CaLaYAg [P4mm] was studied in optPBE-vdW, where its wavenumber of the lowest-lying optical phonon at the Brillouin zone centre (negative if imaginary) equals 66.77 cm-1.
Ca4CdS6Sr [C2/m] was studied in HISS+SOC, where its wavenumber of the lowest-lying optical phonon at the Brillouin zone centre (negative if imaginary) equals 60.21 cm-1.